Compound  Symmetry  Functional  Result
CdLiFrO2  C2/m  r2SCAN  electric field gradient V_zz at Cd 12.7 ×10²¹ V/m²; asymmetry parameter of the electric field gradient at Cd 0.14
AcNiRuO6  P312  r²SCAN+U  electric field gradient V_zz at Ni 0.117 ×10²¹ V/m²; asymmetry parameter of the electric field gradient at Ni 0.00; modulus of the nickel nuclear quadrupole coupling e²Qq/h 0.460 MHz; highest NQR transition frequency for Ni 0.230 MHz; electric field gradient V_zz at Ac -36.0 ×10²¹ V/m²; asymmetry parameter of the electric field gradient at Ac 0.00
InScY  P63/mmc  r2SCAN  electric field gradient V_zz at Y -2.64 ×10²¹ V/m²; asymmetry parameter of the electric field gradient at Y 0.00; electric field gradient V_zz at Sc 2.51 ×10²¹ V/m²; asymmetry parameter of the electric field gradient at Sc 0.00; modulus of the scandium nuclear quadrupole coupling e²Qq/h 13.3 MHz; highest NQR transition frequency for Sc 2.86 MHz
Zn4NaSb3  P63/mmc  r2SCAN  electric field gradient V_zz at Na -0.12 ×10²¹ V/m²; asymmetry parameter of the electric field gradient at Na 0.00; modulus of the sodium nuclear quadrupole coupling e²Qq/h 0.297 MHz; highest NQR transition frequency for Na 0.148 MHz